Within r²SCAN+U and HSE06, Sr2Ni(PO4)2 in P21/c is found to have a static εr of 8.3.
Within revTPSS, ZrNb2Mn in P4/mmm, #123 (uniaxially strained by +3% along [110]) is found to have a density of states within about 0.2 eV of the Fermi energy of 0.950 states/eV per atom and a Fermi velocity averaged over the Fermi surface of 3.581 10⁵ m/s.